formula	symmetry	functional	result
SrHfF6	Fm-3m	r2SCAN meta-GGA	nearest neighbours (Hf–F) 2.00 Å; nearest neighbours (Sr–F) 2.42 Å
RbNa2LaCl6	R3	r2SCAN+rVV10	nearest neighbours (Na–Cl) 2.72 Å; nearest neighbours (La–Cl) 2.80 Å; nearest neighbours (Rb–Cl) 3.17 Å
MgZn2Se3	Cc	r2SCAN meta-GGA	nearest neighbours (Zn–Se) 2.45 Å; nearest neighbours (Mg–Se) 2.55 Å
Sr3Pt3Ga8	C2/m	r2SCAN meta-GGA	nearest neighbours (Pt–Ga) 2.56 Å; nearest neighbours (Sr–Ga) 3.07 Å
NiZrSe2	P2/m	r2SCAN meta-GGA	nearest neighbours (Ni–Se) 2.29 Å; nearest neighbours (Zr–Se) 2.66 Å
LaCeI5	P21/m	r2SCAN+rVV10	nearest neighbours (La–I) 3.20 Å; nearest neighbours (Ce–I) 3.26 Å
Mn3InSb5	P6/mmm	r2SCAN meta-GGA	nearest neighbours (Mn–Mn) 2.73 Å; nearest neighbours (Mn–Sb) 2.73 Å; nearest neighbours (In–Sb) 3.73 Å
RbBeF3	P212121	r2SCAN meta-GGA	nearest neighbours (Be–F) 1.51 Å; nearest neighbours (Rb–F) 2.76 Å
LaY5As6	C2/m	r2SCAN+rVV10	nearest neighbours (Y–As) 2.88 Å; nearest neighbours (La–As) 2.99 Å
Mg6ZnBi	Amm2	r2SCAN meta-GGA	nearest neighbours (Mg–Zn) 2.85 Å; nearest neighbours (Mg–Mg) 3.03 Å; nearest neighbours (Mg–Bi) 3.10 Å
Sr4AgZn3	Pmm2	r2SCAN meta-GGA	nearest neighbours (Zn–Zn) 2.63 Å; nearest neighbours (Ag–Zn) 2.69 Å; nearest neighbours (Sr–Zn) 3.28 Å; nearest neighbours (Sr–Ag) 3.35 Å
C2H5ClN4	P2_1/c	r2SCAN+rVV10	nearest neighbours (H–N) 1.02 Å; nearest neighbours (C–H) 1.08 Å; nearest neighbours (C–N) 1.31 Å; nearest neighbours (H–Cl) 2.00 Å
CsS2IO8	C2/m	r2SCAN meta-GGA	nearest neighbours (S–O) 1.44 Å; nearest neighbours (I–O) 2.14 Å; nearest neighbours (Cs–O) 3.19 Å
La3Ni3Ge2	Cmcm	r2SCAN meta-GGA	nearest neighbours (Ni–Ge) 2.37 Å; nearest neighbours (Ni–Ni) 2.43 Å; nearest neighbours (La–Ni) 2.96 Å
C6H9N5Pd	P-1	r2SCAN+rVV10	nearest neighbours (N–H) 1.02 Å; nearest neighbours (C–H) 1.09 Å; nearest neighbours (C–N) 1.16 Å; nearest neighbours (Pd–C) 1.95 Å
SbSe	Imm2	r2SCAN+rVV10	nearest neighbours (Sb–Se) 2.66 Å
YAu3In	Pmmn	r2SCAN meta-GGA	nearest neighbours (Au–In) 2.67 Å; nearest neighbours (Au–Au) 2.73 Å; nearest neighbours (Y–Au) 2.94 Å
FeBrCl	Cmc21	r2SCAN+U+rVV10	nearest neighbours (Fe–Cl) 2.50 Å; nearest neighbours (Fe–Br) 2.61 Å
Li4MgSeO6	C2	r2SCAN meta-GGA	nearest neighbours (Se–O) 1.80 Å; nearest neighbours (Li–O) 2.00 Å; nearest neighbours (Mg–O) 2.04 Å
Mg3Cu2	P-3m1	r2SCAN meta-GGA	nearest neighbours (Mg–Cu) 2.60 Å
Y3ZrAg2	P4/mmm	r2SCAN meta-GGA	nearest neighbours (Y–Ag) 3.13 Å; nearest neighbours (Y–Zr) 3.38 Å
HfTiSi2O8	I-4m2	r2SCAN meta-GGA	nearest neighbours (Si–O) 1.61 Å; nearest neighbours (Ti–O) 2.03 Å; nearest neighbours (Hf–O) 2.08 Å
FeRh9Ir2	P4/mmm	r2SCAN meta-GGA	nearest neighbours (Fe–Rh) 2.68 Å; nearest neighbours (Rh–Rh) 2.68 Å; nearest neighbours (Rh–Ir) 2.69 Å
RbPbP	P3m1	r2SCAN+rVV10	nearest neighbours (Pb–P) 2.74 Å; nearest neighbours (Rb–P) 3.28 Å
AlSiSe	R-3m	r2SCAN+rVV10	nearest neighbours (Si–Si) 2.34 Å; nearest neighbours (Al–Si) 2.43 Å; nearest neighbours (Al–Se) 2.46 Å
MgMn4Si8O22	P1	r2SCAN+U	nearest neighbours (Si–O) 1.59 Å; nearest neighbours (Mn–O) 1.83 Å; nearest neighbours (Mg–O) 1.91 Å
Na3AcS3	R-3	r2SCAN+rVV10	nearest neighbours (Na–S) 2.73 Å; nearest neighbours (Ac–S) 2.98 Å
Ru2GeSi	Fm-3m	r2SCAN meta-GGA	nearest neighbours (Ru–Ge) 2.57 Å; nearest neighbours (Ru–Si) 2.57 Å
KCdP	P4/nmm	r2SCAN+rVV10	nearest neighbours (Cd–P) 2.72 Å; nearest neighbours (K–P) 3.35 Å
InGa5As4	R3m	r2SCAN+rVV10	nearest neighbours (Ga–As) 2.42 Å; nearest neighbours (In–Ga) 2.64 Å
Ba3MnNb2O9	P-3m1	r2SCAN+U	nearest neighbours (Nb–O) 1.92 Å; nearest neighbours (Mn–O) 2.18 Å; nearest neighbours (Ba–O) 2.89 Å
Li6Mn2O7	P-1	r2SCAN+U	nearest neighbours (Mn–O) 1.84 Å; nearest neighbours (Li–O) 1.88 Å